Calculations on WLuO4 [P2/c, No. 13] with derived from the RPA on the spins' coupling (on r2SCAN+U's orbitals) yield an EFM − E_AFM for the lowest antiparallel configuration (RPA) of 5.9 meV per magnetic atom.